1. rhombohedral K₄UNp₃S₈ [R-3m, no. 166]: r2SCAN+rVV10 mean Bader charge on potassium atoms 0.80 e, mean Bader charge on uranium atoms 1.95 e, mean Bader charge on neptunium atoms 1.86 e, mean Bader charge on sulfur atoms -1.34 e
2. triclinic Ba₄La₃F₁₇ [P1, no. 1], yttrium at the barium position, site 1a at 0.43 0.84 0.7: r2SCAN with HSE06 band edges zero-phonon line (ZPL) for hole capture at q = 0 7.10 eV, d_FC (hole capture, initial charge state 0) 1.65 eV, avg. phonon energy (h⁺ capture at q = 0) 30 meV, lower-bound Huang-Rhys factor for capture of a hole by the defect with charge 0 55.3, classical barrier for nonradiative hole capture in charge state 0 4.51 eV, emission peak energy for radiative hole capture in charge state 0 5.45 eV
3. rhombohedral Ni₂ZrO₅ [R-3m, no. 166]: r2SCAN+U E_f -1.7 eV per atom
4. SrNiCu2Ga4 [R-3m]: r²SCAN spectral reflectance R(λ) at 450 nm 50 %, spectral reflectance R(λ) at 550 nm 47 %, spectral reflectance R(λ) at 633 nm 56 %, spectral reflectance R(λ) at 650 nm 58 %
5. orthorhombic CsPu₂F₇ [Cmmm, no. 65]: r²SCAN formation energy relative to the convex hull 50 meV/atom, E_coh 5.22 eV per atom, density 6.14 g/cm³, formation energy per atom including spin-orbit coupling -3.866 eV per atom
6. trigonal BaCu₂GeSe₄ [P3₁21, no. 152], magnesium at the copper position, in the growth that favours it most: r2SCAN+rVV10 with HSE06 band edges (remark: further charges may be stable) E_form at the VBM (q = +1) 0.01 eV
7. monoclinic C₁₅H₂₀N₂O₂ [C2, no. 5]: r2SCAN+rVV10 effective mass of holes at 10° to the a-axis 16 m_e, m_h* (∥ b) 22 m_e
8. rhombohedral Na₆AlF₁₂ [R-3, no. 148]: r²SCAN valence-band hole effective mass within the ab plane 47 m_e
9. AuIrTe4 [P2/m], pair: Au Ir: PET-MAD, in a cluster expansion on structures that the potential relaxed and DFT didn't order–disorder transition temperature from an MLIP-based cluster expansion 2180 K, complete disordering temperature (MLIP-based cluster expansion) 2310 K, antisite concentration at 1000 K from a cluster expansion fitted to a machine-learned potential 0.0 %, energy of ordering from the cluster expansion of a machine-learned force field 55 meV/atom
10. trigonal HfZrCSb [P-3m1, no. 164]: r²SCAN spectral reflectance R(λ) at 450 nm 44 %, spectral reflectance R(λ) at 550 nm 52 %, spectral reflectance R(λ) at 633 nm 59 %, spectral reflectance R(λ) at 650 nm 59 %
11. trigonal ZrPd₂P₂ [P-3m1, no. 164]: r²SCAN E_f -0.9 eV per atom
12. BaZn5 [P6/mmm]: r²SCAN imaginary part of the dielectric constant due to interband transitions at 0.5 eV 43, imaginary part of the dielectric constant due to interband transitions at 0.75 eV 47, imaginary part of the dielectric constant due to interband transitions at 1 eV 35, imaginary part of the dielectric constant due to interband transitions at 1.25 eV 33, imaginary part of the dielectric constant due to interband transitions at 1.5 eV 26, imaginary part of the dielectric constant due to interband transitions at 2 eV 28
13. rutile-structured OsO₂(101)–Pt(111) interface: r2SCAN+rVV10 W_sep 2.09 J/m², adhesion energy W_ad (capped at twice the metal's surface energy) 2.09 J/m², Young's contact angle 90 degrees, interfacial spacing d 1.86 Å
14. CaLa2Au [R-3m]: PET-OMat-S (machine-learned potential) min. optical phonon freq. at Γ (imag. as negative) 50.18 1/cm
15. EuCrO4 [I41/amd]: r²SCAN mean phonon frequency 359 1/cm, equivalent Debye temperature for the first phonon frequency moment 688 K, largest phonon band gap 214 1/cm, zero-point energy correction 66.7 meV/atom, constant-volume specific heat capacity at 298 K 0.425 J g⁻¹ K⁻¹
16. CoTeI [Pmmn]: DFT-LDA mean atomic volume 25 Å^3/atom
17. tetragonal HgBeTe₂ [I-42d, no. 122], neutral beryllium vacancy, Be-rich: r2SCAN+rVV10 formation enthalpy 1.9 eV
18. La2Ni7Al3 [P2/m]: r2SCAN+rVV10 B_0 130 GPa
19. chekhovichite (Bi₂Te₂O₅(TeO₃)₂), bismuth self-interstitial: DD-RSH-CAM ε(+5/+4) − E_v 1.03 eV, E_c − ε(+5/+4) 3.80 eV, ε(+4/+3) − E_v 1.55 eV, E_c − ε(+4/+3) 3.28 eV, ε(+3/-1) − E_v 2.88 eV, E_c − ε(+3/-1) 1.95 eV
20. rhombohedral VMnFe₄Si₂ [R-3m, no. 166]: r²SCAN plasma frequency 1.94 eV, root mean square (RMS) electron velocity on the Fermi surface 2.20 ×10⁵ m/s, ρλ 31.0 ×10⁻¹⁶ Ω m², ħω_p,min 1.25 eV, highest plasma frequency ω_p in any direction 2.21 eV, resistivity scaling figure of merit ρλ for the best axis 24.8 ×10⁻¹⁶ Ω m²
21. m-zirconium(IV) oxide, nitrogen at the oxygen position, site 4e at 0.05 0.76 0.02: r2SCAN with HSE06 band edges (remark: further charges may be stable) zero-phonon transition energy for electron capture by the q = 0 defect 3.75 eV, structural relaxation energy after a defect of charge 0 captures an electron 1.15 eV, avg. phonon energy (e⁻ capture at q = 0) 56 meV, S (Huang–Rhys, lower bound) for e⁻ capture at q = 0 20.4, E_em (radiative e⁻ capture, initial charge 0) 2.60 eV
22. tetragonal Sr₁₁Ge₄N₆ [P4/nbm, no. 125]: r²SCAN electron effective mass m_n* (density of states) 4.5 m_e, electron effective density of states (Nc) at 300 K 2.4e+20 cm⁻³, spacing of the two lowest CBs 0.00 eV, m_h* 0.88 m_e, valence-band density-of-states effective mass 1.9 m_e, effective density of states in the valence band at 300 K 6.4e+19 cm⁻³
23. orthorhombic KCuZrS₃ [Cmcm, no. 63], fluorine at the sulfur position, site 8f at 0 0.38 0.55, in the growth that favours it most: r2SCAN with HSE06 band edges (remark: further charges may be stable) E_form at the VBM (q = +1) 0.04 eV
24. CaCoIrAs2 [I-4m2]: r²SCAN magnetic moment 0.0 μ_B/atom